{"formula": "AuNi₂Zn", "sg": "I4̄m2", "case": "cell parameters taken from AuCu₂Zn", "xc": "PBEsol+DMFT", "electronic heat capacity coefficient γ [mJ/(mol K²)]": 18.368}
{"formula": "NbPt4Se8Te2", "sg": "P3m1", "case": "at 2 GPa", "xc": "PBEsol+DMFT", "electronic heat capacity coefficient γ [mJ/(mol K²)]": 17.37}